According to DFT-r2SCAN, Cu4Ga2N [I41/amd] has a unit cell volume of 357.0 Å³ and a number of atoms in the cell of 28.

At the r²SCAN+rVV10 level, NpAs [Fm-3m] shows a unit-cell volume of 206.2 Å³, a number of atoms in the cell of 8 and a volume per atom of 25.78 Å³.

At the PET-MAD-S 1.6 (machine-learned potential) level, Cu$_2$SSe$_2$Sn [Cmc2$_1$, orthorhombic] shows a volume of the conventional unit cell (Z = 4) of 532.9 Å³ and a volume per atom of 22.21 Å³.

According to DFT-PBEsol, orthorhombic osmium diboride has a volume of the conventional unit cell of 54.31 Å³ and a number of atoms in the cell of 6.

At the DFT (LDA) level, Pb2GeSn [Pmm2] shows a unit-cell volume of 257.2 Å³, a number of atoms in the cell of 8 and a volume per atom of 32.15 Å³.

At the DFT-PBEsol level, platinum monoboride (PtB) [Pnma, orthorhombic] shows a cell volume (8 atoms) of 90.90 Å³.

According to DFT-r2SCAN, VW [Pm-3m] has a cell volume of 28.82 Å³, a number of atoms in the cell of 2 and a volume per atom of 14.41 Å³.

At the PET-OMAD-S (machine-learned potential) level, niobium mononitride (NbN) [P6$_3$mc, hexagonal] shows a volume of the unit cell (4 atoms) of 51.31 Å³.

At the MACE-MPA-0 (machine-learned potential) level, Nb5RuSi2 [P-4m2] shows a unit cell volume of 129.4 Å³ and a number of formula units Z of 1.

At the DFT-HSE06 level, BBiCd$_2$F$_4$ [C2, monoclinic] shows a cell volume of 819.8 Å³ and a number of formula units Z of 4.

According to r²SCAN+SOC, HfRuTi2N2 [Pm] has a conventional cell volume of 75.56 Å³, a number of formula units Z of 1 and a volume per atom of 12.59 Å³.

At the BEEF-vdW level, In$_2$S$_3$Si$_2$Te$_3$ [Cm, monoclinic] shows a volume of the conventional unit cell (20 atoms) of 581.4 Å³.